Task: estimate the r2SCAN result for Cr1 Mn1 Ta4 (P4/mmm, no. 123).
Answer: average net Bader charge per Ta atom 0.25 e, average net Bader charge per Cr atom -0.29 e and average net Bader charge per Mn atom -0.71 e